Simulation summary

Bi2FeAlO6 [Pc] was studied in r2SCAN+U, where its volume of the conventional unit cell (20 atoms) equals 237.6 Å³ and its volume per atom equals 11.88 Å³.
Within r²SCAN, Zr3As [I-4] is found to have a unit cell volume (Z = 8) of 667.5 Å³ and a volume per atom of 20.86 Å³.
zinc aluminum telluride [P-4m2] was studied in r2SCAN+rVV10, where its cell volume V (Z = 1) equals 220.2 Å³ and its volume per atom equals 31.45 Å³.
TmAcW2N6 [C2/c] was studied in r²SCAN, where its volume of the conventional unit cell equals 622.0 Å³ and its number of atoms in the cell equals 40.
Na2NiF6 [P321] was studied in r2SCAN+U, where its unit-cell volume equals 351.5 Å³ and its number of formula units Z equals 3.
Within r²SCAN, Hg2Zn4SeTe5 [P3m1] is found to have a cell volume of 355.7 Å³ and a number of atoms in the cell of 12.
Within r²SCAN, CaYNi4Si4 [P4/mmm] is found to have a conventional cell volume of 149.5 Å³, a number of formula units Z of 1 and a volume per atom of 14.95 Å³.
Within WC, AlGaF6 [R-3] is found to have a cell volume (hexagonal axes, 24 atoms) of 265.6 Å³.
Within LDA, disodium selenate [Fddd] is found to have a conventional cell volume of 741.1 Å³ and a number of atoms in the cell of 56.
MgCr3(SO4)6 [R3] was studied in r2SCAN+U, where its cell volume V (hexagonal axes, 102 atoms) equals 1272 Å³ and its volume per atom equals 12.47 Å³.
Nb5MnAu4 [P4/mmm] was studied in HISS, where its unit-cell volume equals 167.2 Å³ and its number of formula units Z equals 1.
CuScSe2 [P3m1] was studied in r²SCAN, where its conventional cell volume (Z = 1) equals 83.64 Å³.
NiCo2F8 [P1] was studied in r2SCAN+U, where its unit cell volume (22 atoms) equals 294.8 Å³.
Within r²SCAN, PbGeBrF3 [P3m1] is found to have a cell volume V of 126.7 Å³ and a number of atoms in the cell of 6.
GaB2 [P6/mmm] was studied in GGA-PBEsol, where its cell volume V (Z = 1) equals 27.84 Å³.
CoPtGa2O6 [Pcca] was studied in r2SCAN+U, where its conventional cell volume equals 834.4 Å³ and its number of atoms in the cell equals 80.
Within PET-OMat-S (machine-learned potential), Ni2InSb [Pmma] is found to have a conventional cell volume of 139.9 Å³ and a number of formula units Z of 2.
Within r2SCANh, CuPdF4 [Cc] is found to have a unit-cell volume (Z = 4) of 301.9 Å³.
Ir3Au [Cmmm] was studied in HSE, where its volume of the conventional unit cell equals 117.8 Å³, its number of formula units Z equals 2 and its volume per atom equals 14.73 Å³.
Within rVV10, ZrPtS4 [P2/m] is found to have a volume of the unit cell of 126.7 Å³ and a number of atoms in the cell of 6.
C38H52N2S2 [P-1] was studied in rVV10 (remark: doubtful: the cell isn't fully relaxed), where its conventional cell volume (Z = 1) equals 797.0 Å³.
Sc2Si3N4O3 [P-421m] was studied in GGA-PBE, where its unit-cell volume equals 268.5 Å³ and its number of atoms in the cell equals 24.
Au2CuIn [P-6m2] was studied in r2SCAN+D3(BJ), where its volume of the conventional unit cell equals 68.56 Å³ and its number of atoms in the cell equals 4.
ZrV2Ti3Ge2Si [Amm2] was studied in r²SCAN, where its unit cell volume (Z = 2) equals 286.7 Å³.